Computed values

| formula | space group | theory | result |
|---|---|---|---|
| Sr-Ni-Pd-In compound Sr₂NiPdIn₄ | Amm2 | DFT (r2SCAN) | ħω_p 3.89 eV; rms electron group velocity at E_F 5.83 ×10⁵ m/s; ρ_0 × λ 20.4 ×10⁻¹⁶ Ω m²; plasma frequency along the direction where it is lowest 3.44 eV; largest principal value of ω_p 4.14 eV; resistivity scaling figure of merit ρλ for the best axis 18.7 ×10⁻¹⁶ Ω m² |
| MoHfSe₂Te₂ | P-6m2 | HSE12s | theoretical VBM–CBM gap 0.00 eV |
| lithium mercury chloride Li₂HgCl₄ | I-42m | hybrid DFT (HSE06) | theoretical VBM–CBM gap 4.26 eV |
| BiAsSe | Pnma | r2SCAN+rVV10 | average phonon frequency of the Bi atoms 75 cm^-1; average phonon frequency of the As atoms 150 cm^-1; average phonon frequency of the Se atoms 125 cm^-1 |